According to HSE, vanadium substituting for tantalum in amorphous tantalum-oxygen (28.6 at.% Ta and 71.4 at.% O) (remark: this method missed its lab check; a learned potential made the glass) has a σ of the vertical level E − EV over sites, q = +1 → 0 of 0.20 eV, a σ of the vertical level E − EV over sites, q = 0 → -1 of 0.39 eV, a σ of the vertical level E − EV over sites, q = -1 → 0 of 0.11 eV, a σ of the vertical level E − EV over sites, q = -1 → -2 of 0.26 eV, a σ of the vertical level E − EV over sites, q = -2 → -1 of 0.10 eV and a σ of the vertical level E − EV over sites, q = -3 → -2 of 0.24 eV.
At the r²SCAN level, CoGaInLa₂ [P4/mmm, tetragonal] shows a volume-normalized absorption cross section of a small nanosphere in water (400–700 nm) of 19 μm²/μm³ and a volume-normalized absorption cross section of a small nanosphere in water (700–1350 nm) of 5.1 μm²/μm³.
According to r2SCAN+rVV10, a-Al₀.₈₄Hf₀.₁₆Ox (remark: a learned potential made the glass; this method failed its lab check; its conductivities tend to be low) has a vibrational thermal conductivity at 100 K in the Allen–Feldman model of 0.441 W/(m K), a vibrational thermal conductivity at 150 K in the Allen–Feldman model of 0.705 W/(m K), a vibrational thermal conductivity at 200 K in the Allen–Feldman model of 0.916 W/(m K), a vibrational thermal conductivity at 250 K in the Allen–Feldman model of 1.07 W/(m K), a vibrational thermal conductivity at 400 K in the Allen–Feldman model of 1.35 W/(m K) and a vibrational thermal conductivity at 500 K in the Allen–Feldman model of 1.43 W/(m K).
According to r²SCAN, CuNi₂Pd [P4/mmm, tetragonal] has an unscreened Drude plasma frequency ħω_p of 6.43 eV, a plasmonic figure of merit −ε′/ε″ at 633 nm of 0.63, a total solar absorptance of an opaque surface of 29 %, a visible light transmittance of a 10 nm film of 26 %, a width of the hyperbolic region of 0.00 eV and an average interband dielectric loss factor ε″ over the 800–2500 nm band of 39.